{"formula": "Cu8Hg", "sg": "I4/mmm", "xc": "r2SCAN+SOC", "density of states within about 0.2 eV of the Fermi level [states/eV per atom]": 0.289}
{"formula": "NiAg8", "sg": "I4/mmm", "case": "+3% biaxial strain in the (001) plane", "xc": "DFT-HSE06", "remark": "doubtful", "density of states within about 0.2 eV of the Fermi level [states/eV per atom]": 0.252}
{"formula": "Heusler Co2MnGa", "sg": "Fm-3m", "case": "+1.6% uniaxial strain along [110]", "xc": "DFT-r2SCAN", "density of states within about 0.2 eV of the Fermi level [states/eV per atom]": 0.697, "mean Fermi velocity [10⁵ m/s]": 2.283, "spin polarisation near the Fermi level [%]": 11.62, "largest spin moment on one atom [μB]": 3.026, "energy relative to the unstrained cell [meV/atom]": 2.550, "uniaxial stress, positive in tension [GPa]": 4.180, "experiment": "unstrained Co2MnGa (L21, Fm-3m): ordered moment = 3 μB (for Mn)"}
{"formula": "BiAg3S2Te2", "sg": "C2", "xc": "DFT-r2SCAN", "density of states within about 0.2 eV of the Fermi level [states/eV per atom]": 0.531}
{"formula": "Sn2AuCuLa", "sg": "I-4m2", "xc": "vdW-DF-cx", "density of states within about 0.2 eV of the Fermi level [states/eV per atom]": 0.286}
{"formula": "Ba3GeN", "sg": "Pm-3m", "xc": "LAK", "density of states within about 0.2 eV of the Fermi level [states/eV per atom]": 1.466}
{"formula": "Pd3Rh", "sg": "Pmmn", "case": "on the lattice of RhNi3", "xc": "DFT (LDA)", "density of states within about 0.2 eV of the Fermi level [states/eV per atom]": 1.689}
{"formula": "NiTi3", "sg": "P4/mmm", "xc": "DFT-HSE06", "density of states within about 0.2 eV of the Fermi level [states/eV per atom]": 0.783, "mean Fermi velocity [10⁵ m/s]": 2.781}
{"formula": "MnIn", "sg": "P6/mmm", "xc": "AM05", "density of states within about 0.2 eV of the Fermi level [states/eV per atom]": 1.057, "spin polarisation near the Fermi level [%]": -54.10, "largest spin moment on one atom [μB]": 2.795}
{"formula": "Cd2Ti3", "sg": "R-3m", "xc": "DFT-r2SCAN", "density of states within about 0.2 eV of the Fermi level [states/eV per atom]": 0.896, "spin polarisation near the Fermi level [%]": 4.02, "largest spin moment on one atom [μB]": 1.023}
{"formula": "Ti3NbCu2", "sg": "P4/mmm", "xc": "DFT-r2SCAN", "density of states within about 0.2 eV of the Fermi level [states/eV per atom]": 1.415}
{"formula": "zirconium monogermanide", "sg": "Cmcm", "xc": "DFT-PBEsol", "density of states within about 0.2 eV of the Fermi level [states/eV per atom]": 0.325, "mean Fermi velocity [10⁵ m/s]": 4.366}